{"formula": "Mo3MnGa2C2", "sg": "P3m1", "xc": "r²SCAN", "net moment per formula unit [μB]": 2.21}